NiOsAl<sub>2</sub> (space group No. 123) was studied in rSCAN (remark: doubtful: the cell and its end members may not have kept one structure), where its alloy formation enthalpy from the Pm-3m parent compounds OsAl and NiAl equals -63.95 meV per atom.